Computed values

formula	symmetry	method	result
MoSiN₄	R3m	DFT-r2SCAN	volume of the conventional unit cell (hexagonal axes, Z = 3) 154.4 Å³
PrSn3	Pm-3m	DFT (LDA)	cell volume V (Z = 1) 102.4 Å³